Calculated properties

crystal & space group & theory & compression modulus [GPa] \\
\hline
Ba$_{4}$Au$_{2}$BiP & #47 & MACE-MPA-0 (machine-learned potential) & 26 \\
La$_{4}$FeGa$_{3}$O$_{12}$ & #2 & r2SCAN+U & 179 \\
Ti$_{3}$ZnC & #221 & r2SCAN & 160 \\
Hf$_{2}$FeGa & #123 & r2SCAN & 134 \\
ZrNb$_{3}$Pd$_{4}$Ga$_{4}$ & #8 & PBEsol & 175 \\
Sc6GaAs2 & P-62m & r2SCAN & 83 \\
In$_{3}$AuBi$_{4}$ & #121 & PBEsol & 39 \\
Sn$_{2}$GeSi$_{5}$ & #38 & PET-MAD-S 1.6 (machine-learned potential) & 70 \\
Sn$_{2}$(SO$_{4}$)$_{3}$ & #2 & r2SCAN & 32 \\
HfCoAl$_{5}$ & #123 & r2SCAN & 124 \\
Cr$_{2}$Se$_{3}$ & #12 & r2SCAN & 72 \\
La$_{4}$Ir$_{3}$Ga & #25 & r2SCAN & 78 \\